Calculated properties

1. amorphous Sn62Zn38 oxide: r2SCAN+rVV10 (remark: a learned potential made the glass; this method failed its lab check; its conductivities tend to be low) κAF(300 K) 0.797 W m⁻¹ K⁻¹, 300 K thermal diffusivity 0.313 mm²/s
2. a-ITO (In:Sn = 88:12): r2SCAN+rVV10 (remark: a learned potential made the glass; this method failed its lab check; its conductivities tend to be low) κAF(300 K) 0.785 W m⁻¹ K⁻¹, 300 K thermal diffusivity 0.320 mm²/s
3. amorphous phosphorus-selenium (14 at.% P and 86 at.% Se): r2SCAN+rVV10 (remark: a learned potential made the glass; this method failed its lab check; its conductivities tend to be low) κAF(300 K) 0.141 W m⁻¹ K⁻¹, 300 K thermal diffusivity 0.108 mm²/s
4. a-Si₂₄.₃Al₁₀.₉O₆₄.₉: r2SCAN+rVV10 (remark: a learned potential made the glass; the cells have voids; this method failed its lab check; its conductivities tend to be low) κAF(300 K) 0.924 W m⁻¹ K⁻¹, 300 K thermal diffusivity 0.519 mm²/s
5. amorphous Al80Mg15Si5 oxide: r2SCAN+rVV10 (remark: a learned potential made the glass; this method failed its lab check; its conductivities tend to be low) κAF(300 K) 1.48 W m⁻¹ K⁻¹, 300 K thermal diffusivity 0.605 mm²/s
6. amorphous Hf54Si25Al21 oxynitride with 30% N: r2SCAN+rVV10 (remark: a learned potential made the glass; this method failed its lab check; its conductivities tend to be low) κAF(300 K) 0.752 W m⁻¹ K⁻¹, 300 K thermal diffusivity 0.316 mm²/s
7. a-Sb₆TeSe₃: r2SCAN+rVV10 (remark: a learned potential made the glass; this method failed its lab check; its conductivities tend to be low) κAF(300 K) 0.180 W m⁻¹ K⁻¹, 300 K thermal diffusivity 0.140 mm²/s
8. amorphous B45N40H15 at 2.411 g/cm³: r2SCAN+rVV10 (remark: a learned potential made the glass; this method failed its lab check; its conductivities tend to be low) κAF(300 K) 1.52 W m⁻¹ K⁻¹, 300 K thermal diffusivity 0.694 mm²/s
9. a-Zr₂₄.₃Si₉O₆₆.₇: r2SCAN+rVV10 (remark: a learned potential made the glass; this method failed its lab check; its conductivities tend to be low) κAF(300 K) 0.921 W m⁻¹ K⁻¹, 300 K thermal diffusivity 0.392 mm²/s
10. a-Zr₁₄.₃La₁₃.₉Hf₁₀.₅O₄₂.₉N₁₈.₄: r2SCAN+rVV10 (remark: a learned potential made the glass; this method failed its lab check; its conductivities tend to be low) κAF(300 K) 0.763 W m⁻¹ K⁻¹, 300 K thermal diffusivity 0.343 mm²/s
11. amorphous Ge28Si20Te30Se22: r2SCAN+rVV10 (remark: a learned potential made the glass; this method failed its lab check; its conductivities tend to be low) κAF(300 K) 0.154 W m⁻¹ K⁻¹, 300 K thermal diffusivity 0.119 mm²/s
12. a-Hf₂₈.₈Al₄Zr₃.₂O₅₁.₈N₁₂.₂: r2SCAN+rVV10 (remark: a learned potential made the glass; this method failed its lab check; its conductivities tend to be low) κAF(300 K) 0.818 W m⁻¹ K⁻¹, 300 K thermal diffusivity 0.328 mm²/s
13. a-B:H (40 at.% H, mass density 1.435 g cm⁻³): r2SCAN+rVV10 (remark: a learned potential made the glass; this method failed its lab check; its conductivities tend to be low) κAF(300 K) 0.414 W m⁻¹ K⁻¹, 300 K thermal diffusivity 0.210 mm²/s
14. amorphous germanium-arsenic-sulfur (6 at.% Ge, 15 at.% As and 79 at.% S): r2SCAN+rVV10 (remark: a learned potential made the glass; this method failed its lab check; its conductivities tend to be low) κAF(300 K) 0.166 W m⁻¹ K⁻¹, 300 K thermal diffusivity 0.122 mm²/s